Computed values

[Boltzmann equation in PET-MAD, on a structure that the potential relaxed and DFT didn't] La2S3 (space group No. 164), temperature: 300: Tr(κL)/3 at 300 K (BTE, ML interatomic potential) = 1.38 W/mK, maximum directional lattice thermal conductivity κ_lat at T = 300 K (BTE with MLIP force constants) = 1.40 W/mK, Boltzmann-transport lattice thermal conductivity κl along the poorest-conducting direction at 300 K from a machine-learned force field = 1.34 W/mK, κL,max/κL,min at 300 K (MLIP, BTE) = 1.05, mean lattice contribution to the thermal conductivity at 300 K with all elements monoisotopic (Boltzmann equation, machine-learnt potential) = 1.39 W/mK, average phonon linewidth-to-frequency ratio at 300 K from the Boltzmann transport equation with a machine-learned interatomic potential = 5.8 %; vs measured: La2S3 (γ, Th3P4-defect structure, I-43d): thermal conductivity 2.3 W/(m K)
[DFT (PBEsol)] Ni3CdSnS2 (space group No. 166): ρph(300 K) along the most conductive axis = 29.69 uOhm cm, electrical resistivity anisotropy ratio (max/min) = 2.54, electron-phonon resistivity at 77 K in the Ziman approximation = 5.84 uOhm cm, temperature coefficient of the phonon-limited resistivity at 300 K = 0.373 % per K, Drude relaxation time at 300 K = 24.1 fs, unscreened plasma energy ħω_p calculated with the PBEsol functional = 2.34 eV
[hybrid DFT (HSE06)] SrZnOS (space group P63mc): calculated direct gap Eg^dir = 3.88 eV
[DFT (PBEsol)] W2AlN (space group No. 194): ΔEf = -0.10 eV/atom
[AM05] NbVSi (space group No. 156): DOS within ~0.2 eV of EF = 0.613 states/eV per atom, mean carrier speed at the Fermi energy = 4.520 10⁵ m/s
[isotropic Eliashberg theory in PBEsol] Y2B3C5 (space group No. 38): superconducting critical temperature Tc from the isotropic Eliashberg equations = 4.0 K
[r2SCAN+rVV10] K2AlF5 (space group No. 123): min. optical phonon freq. (Γ point) = 103 cm-1, max. Gamma-point phonon frequency (incl. LO/TO splitting) = 706 cm-1
[DFT (PBEsol)] CuAl2 (space group No. 123), constrained to the IrAl2 lattice: product of resistivity and electron mean free path in the ab plane = 9.360 10⁻¹⁶ Ω m², ρ0λ along c = 8.452 10⁻¹⁶ Ω m²